Computed values

| Compound | Space group | Theory | Median optical transition energy E_med [eV] |
|---|---|---|---|
| BaMg2Sb2 | No. 139 | r²SCAN+D3(BJ) | 3.556 |
| lead metastannate | No. 127 | r2SCAN meta-GGA | 6.823 |
| Y2Sc2InN5 | Imm2 | DFT (PBEsol) | 4.361 |
| SnGeO3 | No. 148 | LAK | 7.699 |
| cadmium metaniobate | No. 12 | TASK | 8.526 |
| Cs4BiAsO5 | No. 8 | r2SCAN meta-GGA | 8.320 |